Calculated properties

Ni₂ZrSi in #194 by DFT (r2SCAN) → cell volume per atom 13.7 Å³/atom
W₃Mo₅N₄ in #25, neutral tungsten vacancy (site 1 of 3), 24-atom cell, from the pure elements by DFT (PBEsol) → ΔEf 0.87 eV
NaScSn₂F₈ in #2 by r²SCAN+rVV10 → electric field gradient (EFG) Vzz at sodium nuclei 2.45 ×10²¹ V/m², sodium electric field gradient (EFG) asymmetry parameter 0.45, modulus of the sodium nuclear quadrupole coupling e²Qq/h 6.17 MHz, highest-frequency Na NQR line 3.19 MHz, electric field gradient (EFG) Vzz at scandium nuclei 3.08 ×10²¹ V/m², scandium electric field gradient (EFG) asymmetry parameter 0.81
Ni2NbBO6 in Pnma by r²SCAN+U → ⟨μ_spin(Ni)⟩ including induced moments 2 Bohr magnetons
CoPt₃ in #65 by DFT (r2SCAN) → elastic modulus c44 126 GPa, elastic modulus c55 75.9 GPa, elastic modulus c66 121 GPa
La₂Mn₃IrSi₄ in #115 by r²SCAN+DMFT at 600 K with a fixed double counting, paramagnetic → energy gap from paramagnetic DMFT 0.0 eV, maximum root-mean-square z component of the instantaneous local moment in DMFT 3.18 Bohr magnetons, maximum persistent local magnetic moment along one axis in the paramagnetic state (DMFT) 2.80 Bohr magnetons
Ca2AgSi in P21/m by DFT (r2SCAN) → interband ε2 at 0.5 eV 7.3, interband ε2 at 0.75 eV 9.9, interband ε2 at 1 eV 19, interband ε2 at 1.25 eV 23, interband ε2 at 1.5 eV 23, interband ε2 at 2 eV 15
Ti₃Mo₃Ru₇ in #160 by r²SCAN+SOC → N(E) within ~0.4 eV of EF 1.174 states/eV per atom
TiVMoIr in #216 by DFT (r2SCAN) → ΔHf -0.59 eV atom⁻¹
Zn3SSe2 in P3m1 by M06-2X → calculated VBM–CBM gap 5.36 eV
Au₆InAl in #123, on the lattice of Pt6InAl by MACE-MPA-0 (machine-learned potential) (remark: without LO-TO splitting) → top zone-centre optical mode 263 1/cm
sulvanite-type copper tantalum selenide in #215 by DFT (r2SCAN) → number of 3d electrons per copper atom in filled states 9.7, mean energy of the filled copper 3d states measured from the valence band edge -2.15 eV, number of 5d electrons per tantalum atom in filled states 4.0, number of 4p electrons per selenium atom in filled states 4.6, mean energy of the filled selenium 4p states measured from the valence band edge -3.31 eV